Calculated properties

We ran PBEsol+D3 on CsPbO₆I (space group P312, No. 149) (remark: doubtful) and found that its hole eff. mass (directional harmonic avg.) is 4.435 m₀.

We ran DFT-r2SCAN on Na₂Bi(AsO₄)(CO₃) (space group P2₁/m, No. 11) and found that its effective hole mass parallel to b is 0.63 m₀, its valence-band hole effective mass at an angle of 4° to a is 5.8 m₀ and its m* of holes at 4° from the normal to (001) is 26 m₀.

When the Al₂BiSb (001) surface (space group I-42d, No. 122) (terminated by half a plane of Al over BiSb) is calculated with r²SCAN+rVV10, the E_surf is 0.8 J m-2.

When Pt₂Ni₄Al₃Ge₃ (space group I4/mmm, No. 139) is calculated with DFT-HSE06, the calculated bandgap is 0.0 eV.

We ran DFT-r2SCAN on Mg₂Si₂PSb₃ (space group C2, No. 5) and found that its electron band mass is 0.30 m₀.

We ran DFT-HSE06 on Ca2O2Cl3 (space group C2/m) and found that its volume is 23 Å^3/atom.

We ran revPBE0 on ordered CdS₀.₆Te₀.₄ (space group I-4m2, No. 119) (uniaxial strain ∥ [001]: -2.25%) and found that its calculated bandgap is 2.2 eV. As measured, CdS0.6Te0.4 (alloy) has an optical gap of 1.54 eV (film, direct allowed transition, Tauc plot).

When PbVO(PO₄) (space group P-1, No. 2) is calculated with r²SCAN+U, the energy above the convex hull is 4 meV per atom, the theoretical density is 5.94 g/cm³ and the E_form (SOC) is -2.298 eV/atom.

When K₂ZrTe₃ (space group P2₁/c, No. 14) is calculated with DFT-r2SCAN, the shear modulus μ is 6 GPa and the tensile modulus is 16 GPa.

We ran DFT-r2SCAN on Sc₄SnCSb (space group Cmcm, No. 63) and found that its density of states at the Fermi energy is 0.71 per eV per atom.

When Ir₂OsO₆ (space group P4₂/mnm, No. 136) is calculated with r²SCAN, quasi-harmonic to first order, the direction-averaged linear expansion coefficient αL(300 K) computed with the r2SCAN functional is 3.2 ppm/°C, the r²SCAN mean coefficient of linear thermal expansion (CLTE) between 300 and 1000 K is 4.6 ppm/°C, the mode-averaged Grüneisen parameter at room temperature calculated with the r²SCAN functional is 1.02 and the thermal pressure coefficient αK_T at room temperature calculated with r²SCAN is 2.78 MPa/K.

We ran DFT-r2SCAN on the Ru₅Pt (11-20) surface (space group P-6m2, No. 187) (5.4 Å thin film) and found that its E_surf is 3.2 J m-2.

When HfSe₂ (space group R-3m, No. 166) is calculated with HSE06+D3, the volume is 26 Å^3/atom.

We ran r²SCAN+SOC on a neutral Ba vacancy (site 2 of 2) in Ba3YNb2O9 (space group P-3m1) (30-atom cell, from the pure elements) and found that its defect formation enthalpy ΔHf is 2.9 eV.

When Ca₃SbP (space group Pm-3m, No. 221) is calculated with DFT-HSE06, the calculated minimum direct band gap is 1.23 eV.

When MnPtAl (space group P63/mmc) is calculated with DFT-HSE06 (remark: doubtful: it includes the strain energy of another functional's geometry), the E_form is -0.9 eV/atom.

When TaNbInC (space group P-3m1, No. 164) is calculated with DFT-r2SCAN, the second-order elastic constant C11 is 313 GPa, the second-order elastic constant C12 is 84.4 GPa, the second-order elastic constant C13 is 129 GPa, the second-order elastic constant C33 is 299 GPa, the second-order elastic constant C44 is 117 GPa and the second-order elastic constant C14 is 0.3 GPa.

We ran DFT-r2SCAN on HfP₂S₆ (space group P4₂/m, No. 84) and found that its B/G ratio is 1.74, its longitudinal elastic wave velocity (vl) is 3.73 km/s, its speed of sound (transverse waves) is 2.13 km/s, its average sound velocity is 2.37 km/s, its TD is 243 K and its minimum lattice thermal conductivity κ_min is 0.53 W m⁻¹ K⁻¹.

When Mg₄RhAu (space group P4/mmm, No. 123) is calculated with SevenNet-l3i5 (machine-learned potential) (remark: doubtful: it relaxed to a cell whose proportions differ from the given one's by over 8%), the lowest q = 0 optical phonon frequency ν_opt (minus sign if imaginary) is 57.51 cm^-1.

When Va_Si in diamond cubic Si is calculated with DFT-HSE06, the ε(2+/+) − Ev is 0.09 eV, the Ec − ε(2+/+) is 1.05 eV, the ε(+/0) − Ev is 0.15 eV, the donor ionization energy (+/0) is 1.00 eV, the acceptor ionization energy (0/−) is 0.71 eV and the Ec − ε(0/−) is 0.43 eV.

We ran DFT-HSE06 on In₅AlP₄Sb₂ (space group P3m1, No. 156) (uniaxial strain ∥ [1-100]: +0.75%) and found that its calculated bandgap is 0.0 eV.

We ran r²SCAN with HSE06 band edges on O_S in ternary skutterudite Ge₃Ir₂S₃ (space group R-3, No. 148) (Wyckoff position 18f (0.03, 0.19, 0.83)) and found that its number of unpaired electrons per defect of charge 0 is 0.00, its number of unpaired electrons per defect of charge -1 is 1 and its number of unpaired electrons per defect of charge -2 is 0.00.

When NaCaTeI (space group R3m, No. 160) is calculated with HSE06+BSE (remark: doubtful: the reference from which the result counts may be unsound), the ground-state direct-exciton binding energy is 0.482 eV.

When Mo₃CrB₄ (space group Amm2, No. 38) is calculated with DFT-r2SCAN, the volume-normalized absorption cross section of a small nanosphere in water (400–700 nm) is 15 μm²/μm³ and the volume-normalized absorption cross section of a small nanosphere in water (700–1350 nm) is 4.1 μm²/μm³.